First-principles data

r2SCAN+U run on Li2CuCoO4 in Imma, orthorhombic finished: volume of the unit cell (32 atoms) = 263.4 Å³